First-principles data

- FSbSrTe2 (space group P4/nmm, tetragonal): r2SCAN+rVV10 (remark: has imaginary modes) phonon ω_min (imaginary modes negative) -84 cm^-1
- BeS2Zn (space group Pmn21, orthorhombic): r2SCAN (remark: signs depend on the cell's orientation) ionic Pockels coefficient r42 0.06 pm/V, ionic Pockels coefficient r23 0.10 pm/V, ionic Pockels coefficient r51 -0.15 pm/V, ionic Pockels coefficient r13 -0.16 pm/V, ionic Pockels coefficient r33 -0.05 pm/V
- Cu2In2TeS3 (space group C2): r2SCAN mixing energy relative to CuInS2 and CuInTe2 in the I-42d structure 28.84 meV/atom
- LiMnRbSe2 (space group I-4m2, tetragonal): r2SCAN+rVV10 in-plane (ab) hole effective mass 1.4 m₀, hole effective mass along [001] 0.65 m₀
- PtP2S6 (space group C2), S vacancy, site 4c at 0.24 0.84 0.24, in the growth that favours it most: r2SCAN+rVV10 with HSE06 band edges (remark: further charges may be stable) formation energy at the VBM for charge state +2 1.65 eV, formation energy at the VBM for charge state 0 1.41 eV, formation energy at the VBM for charge state -1 2.61 eV, formation energy at the VBM for charge state -2 4.84 eV
- La6P2Se3Si (space group C2/m, monoclinic): r2SCAN+rVV10 ω_p 3.53 eV, RMS Fermi velocity 6.50 ×10⁵ m/s, λ × ρ_0 26.3 ×10⁻¹⁶ Ω m², minimum plasma energy ħω_p 3.35 eV, maximum plasma energy ħω_p 3.64 eV, electrical resistivity times electron mean free path (ρ·λ) for transport along the best axis 24.7 ×10⁻¹⁶ Ω m²
- Co3In2O8 (space group C2/m, monoclinic), neutral missing indium atom, periodic cell with 26 atoms: HSE06 D(E) averaged from about 0.4 eV below to about 0.4 eV above E_F 0.002 states/eV per atom, net spin magnetisation per cell 5 μ_B, maximum spin magnetic moment on a single atom 0.864 μ_B
- LaCoAs2 (space group I4/mmm), neutral Co vacancy, 32-atom cell: r2SCAN spin polarisation in the vicinity of the Fermi level 3.73 %, net spin magnetisation per cell 6.335 μ_B, maximum spin magnetic moment on a single atom 1.158 μ_B
- double perovskite CoLa2MnO6 (space group P21/c, monoclinic), T = 600 K: r2SCAN+U median mean free path of heat carriers 16 nm, median v_g of heat-carrying phonons 2.9 km/s, τ_median of heat-conducting phonons 5.1 ps
- CdOPrSb (space group P4/nmm, tetragonal): r2SCAN hole Fröhlich coupling constant 1.0, electron Fröhlich coupling constant 1.6
- rhombohedral Sb(0001)/cubic Si(111) interface: r2SCAN+rVV10 d_min (film–substrate) 2.63 Å
- K3NaO10S4 (space group Pm, monoclinic): r2SCAN (remark: doubtful: the cell and its end members may not have kept one structure) mixing energy relative to K2S2O5 and Na2S2O5 in the P21/m structure 4.804 meV/atom